We ran r²SCAN on orthorhombic Ag2SO4 (Fddd) and found that its cell volume is 766.6 Å³ and its number of formula units Z is 8.

When O₁₂WY₆ (R3̄) is calculated with r²SCAN+rVV10, the conventional cell volume (hexagonal axes) is 763.2 Å³ and the number of formula units Z is 3.